Task: estimate the r2SCAN result for orthorhombic Sc-Zr-Ru compound ScZr5Ru6 in Cmmm, orthorhombic.
Answer: resistivity times mean free path along worst axis 17.9 ×10⁻¹⁶ Ω m²

Q: What does r2SCAN give for Mg3RhPt2 in P-3m1?
A: The resistivity times mean free path along worst axis is 19.3 ×10⁻¹⁶ Ω m².

Q: What does r2SCAN give for V5Rh6Ga in Immm?
A: The resistivity times mean free path along worst axis is 72.1 ×10⁻¹⁶ Ω m².

Q: What does r2SCAN+rVV10 give for monoclinic rhodium niobium telluride (RhNb5Te12) in C2/m, monoclinic?
A: The resistivity times mean free path along worst axis is 418 ×10⁻¹⁶ Ω m² and the spin polarisation of current is -24 %.

Task: estimate the r2SCAN result for tetragonal Sr-Ni-Pt-Al compound Sr2NiPt3Al4 in P-4m2, tetragonal.
Answer: resistivity times mean free path along worst axis 29.0 ×10⁻¹⁶ Ω m²

Task: estimate the r2SCAN result for orthorhombic Nb-Co-Ga compound Nb2Co2Ga in Immm, orthorhombic.
Answer: resistivity times mean free path along worst axis 11.0 ×10⁻¹⁶ Ω m²

Q: What does r2SCAN+rVV10 give for Sc4GeBr6 in Pbam?
A: The resistivity times mean free path along worst axis is 340 ×10⁻¹⁶ Ω m².

Task: estimate the r2SCAN+rVV10 result for CaAg2Bi2 in Cmcm.
Answer: resistivity times mean free path along worst axis 24.0 ×10⁻¹⁶ Ω m²